Calculations on Hg₂PoTe (P4/mmm) (+3% uniaxial strain along [110]) with GGA-PBEsol yield a volume of 29 Å³ per atom.

With r²SCAN, we obtain for PdPtSi₂ (P2₁/m) a volume of 15 Å³ per atom.

Calculations on ZrRhGa4 (Cmcm) with r²SCAN yield a volume of 17 Å³ per atom.

Calculations on Ga₂SnSb (I4̄2d) with r²SCAN+rVV10 yield a volume of 29 Å³ per atom.

With MACE-MPA-0 (machine-learned potential), we obtain for Ca₂Au₂Ga₃Al (Cm) (+2.4% uniaxial strain along [100]) a volume of 20 Å³ per atom.

With r²SCAN+rVV10, we obtain for Li₂HfTeO₆ (R3) a volume of 10 Å³ per atom.

With r²SCAN, we obtain for Ba5V5O14 (P-3m1) (at 8 GPa) a volume of 14 Å³ per atom.

Calculations on MgZnCdS₃ (P1) with HSE yield a volume of 23 Å³ per atom.

Calculations on RbNaAsH (P3m1) with r²SCAN+rVV10 yield a volume of 26 Å³ per atom.

Calculations on AlGa₃Te₆ (R3̄) with GGA-PBEsol yield a volume of 27 Å³ per atom.

Calculations on Fr₂MnFe(CN)₆ (Fm3̄m) with r²SCAN yield a volume of 18 Å³ per atom.

With r²SCAN, we obtain for Co₄Mn₃NiB₄ (Amm2) (remark: doubtful) a volume of 9 Å³ per atom.